Calculated properties

r²SCAN+rVV10 run on CuYCaTe3 (space group P2_1/m), at 300 K finished: lattice thermal conductivity within one 100 nm grain (a) = 0.76 W/(m K), lattice thermal conductivity within one 100 nm grain (b) = 1.5 W/(m K), lattice thermal conductivity within one 100 nm grain (c) = 0.70 W/(m K)
r²SCAN run on FeLaN2 (space group P3_121), at 600 K finished: lattice thermal conductivity within one 100 nm grain (a) = 2.3 W/(m K), lattice thermal conductivity within one 100 nm grain (b) = 2.3 W/(m K), lattice thermal conductivity within one 100 nm grain (c) = 2.9 W/(m K)
r²SCAN+rVV10 run on InSiS3 (space group P-31m), at 300 K finished: lattice thermal conductivity within one 100 nm grain (a) = 3.7 W/(m K), lattice thermal conductivity within one 100 nm grain (b) = 3.7 W/(m K), lattice thermal conductivity within one 100 nm grain (c) = 0.95 W/(m K)
r²SCAN run on Bi2TmO4Cl (space group P4/mmm), at 600 K finished: lattice thermal conductivity within one 100 nm grain (a) = 3.7 W/(m K), lattice thermal conductivity within one 100 nm grain (b) = 3.7 W/(m K), lattice thermal conductivity within one 100 nm grain (c) = 0.58 W/(m K)
r²SCAN run on Be2La2O5 (space group C2/c), at 300 K finished: lattice thermal conductivity within one 100 nm grain (a) = 2.6 W/(m K), lattice thermal conductivity within one 100 nm grain (b) = 2.2 W/(m K), lattice thermal conductivity within one 100 nm grain (c) = 2.6 W/(m K)
r²SCAN run on V7S8 (space group P-1), at 300 K finished: lattice thermal conductivity within one 100 nm grain (a) = 4.7 W/(m K), lattice thermal conductivity within one 100 nm grain (b) = 4.6 W/(m K), lattice thermal conductivity within one 100 nm grain (c) = 6.0 W/(m K)
r²SCAN run on CdMgO2 (space group R-3m), at 300 K finished: lattice thermal conductivity within one 100 nm grain (a) = 7.1 W/(m K), lattice thermal conductivity within one 100 nm grain (b) = 7.1 W/(m K), lattice thermal conductivity within one 100 nm grain (c) = 4.8 W/(m K)
r²SCAN run on Ba2(C3O3N3)(OCN) (space group P-1), at 300 K finished: lattice thermal conductivity within one 100 nm grain (b) = 1.0 W/(m K)
r²SCAN run on ZnBaAsF (space group P4/nmm), at 300 K finished: lattice thermal conductivity within one 100 nm grain (a) = 3.4 W/(m K), lattice thermal conductivity within one 100 nm grain (b) = 3.4 W/(m K), lattice thermal conductivity within one 100 nm grain (c) = 1.9 W/(m K)
r²SCAN run on Bi2TbO4Cl (space group P4/mmm), at 600 K finished: lattice thermal conductivity within one 100 nm grain (a) = 3.9 W/(m K), lattice thermal conductivity within one 100 nm grain (b) = 3.9 W/(m K), lattice thermal conductivity within one 100 nm grain (c) = 0.60 W/(m K)
r²SCAN+U run on MnO2 (space group P4_2/m), at 300 K finished: lattice thermal conductivity within one 100 nm grain (a) = 7.3 W/(m K), lattice thermal conductivity within one 100 nm grain (b) = 7.3 W/(m K), lattice thermal conductivity within one 100 nm grain (c) = 48 W/(m K)
r²SCAN run on alpha-V2Cu3O8, at 300 K finished: lattice thermal conductivity within one 100 nm grain (a) = 3.7 W/(m K), lattice thermal conductivity within one 100 nm grain (b) = 2.2 W/(m K), lattice thermal conductivity within one 100 nm grain (c) = 3.3 W/(m K)
r²SCAN+rVV10 run on MnP2S6 (space group C2), at 300 K finished: lattice thermal conductivity within one 100 nm grain (a) = 7.9 W/(m K), lattice thermal conductivity within one 100 nm grain (b) = 7.6 W/(m K), lattice thermal conductivity within one 100 nm grain (c) = 1.8 W/(m K)
r²SCAN+U+rVV10 run on TlFeBr3 (space group Pnma), at 300 K finished: lattice thermal conductivity within one 100 nm grain (a) = 0.36 W/(m K), lattice thermal conductivity within one 100 nm grain (b) = 0.75 W/(m K), lattice thermal conductivity within one 100 nm grain (c) = 0.33 W/(m K)
r²SCAN run on CuRu2P4O14 (space group P-1), at 600 K finished: lattice thermal conductivity within one 100 nm grain (a) = 2.1 W/(m K), lattice thermal conductivity within one 100 nm grain (b) = 2.1 W/(m K), lattice thermal conductivity within one 100 nm grain (c) = 1.6 W/(m K)
r²SCAN run on Cr2BaS4 (space group Pmmn), at 300 K finished: lattice thermal conductivity within one 100 nm grain (a) = 5.4 W/(m K), lattice thermal conductivity within one 100 nm grain (b) = 1.8 W/(m K), lattice thermal conductivity within one 100 nm grain (c) = 5.5 W/(m K)